Simulation summary

tetragonal TiNbMnRu (space group No. 99), rhenium at the manganese position, substituted fraction x = 1/8 / HSE06 hybrid DFT (remark: doubtful: it includes the strain energy of another functional's geometry) / ΔE_sub -1.79 eV
tetragonal Y5AuGa4 (space group No. 123) / r2SCAN meta-GGA / average Y Bader charge 1.52 e / average Au Bader charge -1.77 e / average Ga Bader charge -1.45 e
galaxite (MnAl2O4), (100) facet, a half-occupied layer of Mn termination above 2 O, from the bulk band edges / HSE06 hybrid DFT / surface IP 5.93 eV
orthorhombic K2In2O2TeS (space group No. 25) / SevenNet-0 (machine-learned potential) (remark: without LO-TO splitting) / highest-frequency Γ mode without LO–TO splitting 366 cm⁻¹
cubic LaY3Se4 (space group No. 221) / r2SCAN+rVV10 / imaginary dielectric function ε2 (interband only) at 3 eV 1.4 / imaginary dielectric function ε2 (interband only) at 5 eV 6.2
triclinic MnGa2Te3S (space group No. 1) / r2SCAN+rVV10 and PBEsol+U / ωLO,max 333 cm⁻¹
Ag2Al2TeSe3 (space group C2), N on Se's site, site 2b at 0 0.74 0.5 / r2SCAN+rVV10 with HSE06 band edges / acceptor ionization energy (0/−) 0.09 eV / charge-state transition level (0/−) under the CBM 2.10 eV
tetragonal Sc2AuGa (space group No. 123) / r2SCAN meta-GGA / bare intraband plasma frequency ħω_p 4.55 eV / lowest bare plasma energy over all polarisations 4.43 eV / lowest plasmon energy 12.86 eV / percentage of solar radiation absorbed by an opaque slab 48 % / daylight transmittance of a 10 nm film 32 % / spectral width of the hyperbolic regime 0.00 eV